First-principles data

Mn2VS6 (C2/m), at 300 K; r²SCAN+rVV10 (remark: metallic, and in good metals electrons carry most of the heat; the lattice part leaves out scattering by electrons, so may be too high); grain-interior phonon thermal conductivity parallel to a at 100 nm grain size: 1.9 W/(m K); lattice thermal conductivity κL of an individual 100 nm crystallite along the b axis: 4.2 W/(m K); grain-interior phonon thermal conductivity parallel to c at 100 nm grain size: 1.5 W/(m K)
β-NaFeO2-type LiGaS2, at 300 K; r2SCAN; grain-interior phonon thermal conductivity parallel to a at 100 nm grain size: 5.9 W/(m K); lattice thermal conductivity κL of an individual 100 nm crystallite along the b axis: 5.3 W/(m K); grain-interior phonon thermal conductivity parallel to c at 100 nm grain size: 6.8 W/(m K)
NaLaCoWO6 (P21), at 300 K; r²SCAN+U; grain-interior phonon thermal conductivity parallel to a at 100 nm grain size: 2.3 W/(m K); lattice thermal conductivity κL of an individual 100 nm crystallite along the b axis: 2.4 W/(m K); grain-interior phonon thermal conductivity parallel to c at 100 nm grain size: 1.8 W/(m K)
ZnMoO4 (P2/c), at 600 K; r2SCAN; grain-interior phonon thermal conductivity parallel to a at 100 nm grain size: 2.1 W/(m K); lattice thermal conductivity κL of an individual 100 nm crystallite along the b axis: 1.2 W/(m K); grain-interior phonon thermal conductivity parallel to c at 100 nm grain size: 2.8 W/(m K)
ordered Mg0.5Zn0.5SiAs2 (I-4), at 300 K; r2SCAN; grain-interior phonon thermal conductivity parallel to a at 100 nm grain size: 6.5 W/(m K); lattice thermal conductivity κL of an individual 100 nm crystallite along the b axis: 6.5 W/(m K); grain-interior phonon thermal conductivity parallel to c at 100 nm grain size: 5.5 W/(m K)
ZnPSeS2 (C2/m), at 300 K; r²SCAN+rVV10; grain-interior phonon thermal conductivity parallel to a at 100 nm grain size: 1.0 W/(m K); lattice thermal conductivity κL of an individual 100 nm crystallite along the b axis: 1.2 W/(m K); grain-interior phonon thermal conductivity parallel to c at 100 nm grain size: 0.57 W/(m K)
Cu3MnSe2S2 (Cmm2), at 300 K; r2SCAN; grain-interior phonon thermal conductivity parallel to a at 100 nm grain size: 2.5 W/(m K); lattice thermal conductivity κL of an individual 100 nm crystallite along the b axis: 2.5 W/(m K); grain-interior phonon thermal conductivity parallel to c at 100 nm grain size: 2.5 W/(m K)
AgScZrSe4 (Imma), at 300 K; r²SCAN+rVV10; grain-interior phonon thermal conductivity parallel to a at 100 nm grain size: 1.4 W/(m K); lattice thermal conductivity κL of an individual 100 nm crystallite along the b axis: 1.3 W/(m K); grain-interior phonon thermal conductivity parallel to c at 100 nm grain size: 1.1 W/(m K)